At the HSE06 level, Fe2Ir4Cu3 (C2/m) shows a calculated band gap of 0.00 eV.
According to r2SCAN + SOC, electrons in the conduction band of barium diuranate (I4_1/amd) (remark: The electrons are so heavy that they may hop rather than move in bands, which the calculation assumes) has a Seebeck coefficient at 300 K (doping 1e+18 per cm³) of -758 μV/K, a Seebeck coefficient at 300 K (doping 1e+19 per cm³) of -560 μV/K, a Seebeck coefficient at 300 K (doping 1e+20 per cm³) of -364 μV/K and a Seebeck coefficient at 300 K (doping 1e+21 per cm³) of -181 μV/K.
According to PBE0, strontium hafnate (Pnma) has a lattice constant a of 5.801 Å, a lattice constant b of 8.166 Å and a lattice constant c of 5.764 Å. When SrHfO3 (Pnma) is measured, a = 4.069 Å (perovskite, pseudocubic one-formula cell, on the paper's own axes).
According to r2SCAN, Mg8IrCu2 (C2/m) has a mean Bader basin volume (Mg) of 7.4 Å³, a mean Bader basin volume (Ir) of 56.8 Å³ and a mean Bader basin volume (Cu) of 41.7 Å³.